## orthorhombic La$_{2}$Nb$_{3}$O$_{9}$ (space group Imma, orthorhombic), wavelength: 633, thickness: 10
PBEsol results
red–green coordinate a*: 29
CIE 1976 colour parameter b*: 28
CIELAB chroma: 41
flat-surface absorptance averaged over the solar spectrum: 58 %
daylight transmittance at a film thickness of 10 nm: 86 %
width of the photon-energy range with indefinite permittivity: 0.00 eV